Formula & Symmetry & System & Method & Remark & Result & observed \\
\hline
Ba2MgAs2 & Cmc21 & self-trapped hole & r2SCAN+rVV10 & no self-trapped carrier was found & E_ST 0.00 eV & - \\
monoclinic ZrO2 & P21/c & Si on Zr's site next to interstitial F & PBE0 & Si_Zr–F_i(+1) can rearrange into a lower defect; Si_Zr–F_i can rearrange into a lower defect; the host may rearrange around Si_Zr–F_i(+1); the host may rearrange around Si_Zr–F_i(+2) & transition level ε(2+/+) measured from the VBM 0.81 eV & - \\
CsTlNiF6 (cesium thallium nickel fluoride) & Imma & - & r2SCAN+U & - & convex hull distance ΔE_hull 5 meV/atom; calculated density 5.34 g/cm^3; ΔE_f with SOC -2.365 eV/atom & - \\
TiNbAl5Si (titanium niobium aluminum silicide) & P4/mmm & - & r2SCAN & - & E_f -0.44 eV/atom & - \\
AlAsTeZn & R3m & - & r2SCAN+rVV10 & - & κ_L along the highest-κ direction at 300 K (r2SCAN, BTE) 25.59 W/m-K & - \\
half-Heusler BiNiY & F-43m & -1% biaxial strain parallel to (001) & PBEsol & - & ΔE vs. the undeformed cell 3.027 meV/atom; mean in-plane normal stress in the tension-positive convention -2.182 GPa & - \\
As4GeMg2Si & I-4 & - & r2SCAN & - & wavenumber of the lowest-lying optical phonon at the Brillouin zone centre (negative if imaginary) 81.31 cm-1; average high-frequency dielectric constant 9.356; directionally averaged long-wavelength refractive index 3.059 & - \\
V3WSe8 (vanadium tungsten selenide) & Cm & temperature: 600 K & r2SCAN+rVV10 & - & frequency ω at which the normalized cumulative κ_L reaches 50% 58 cm-1; frequency ω at which the normalized cumulative κ_L reaches 90% 106 cm-1 & - \\
potassium oxopentachlororhenate(V) & Pnma & - & r2SCAN+rVV10 & - & V/N 23.8 Å^3/atom & - \\
Sr3Ag4Ge2 (strontium silver germanide) & C2/m & - & r2SCAN & - & ħω_p (intraband, unscreened) 2.76 eV; smallest principal value of unscreened ħω_p 0.84 eV; lowest plasmon energy 10.54 eV; localized surface plasmon resonance quality factor −ε_1/ε_2 at 633 nm 0.48; percentage of solar radiation absorbed by an opaque slab 42 %; T_lum (film thickness 10 nm) 35 % & - \\
calcium fluoride & Fm-3m & - & HSE06 & - & theoretical bandgap 9.31 eV & band gap = 12.2 eV \\
K2Si4O9 & P63/m & at 600 K & r2SCAN & - & lattice contribution to the thermal conductivity along a within one grain of size 100 nm 2.0 W/m-K; intragrain lattice thermal conductivity along b for a grain size of 100 nm 2.0 W/m-K; κ_L ∥ c (within one 100 nm grain) 3.7 W/m-K & - \\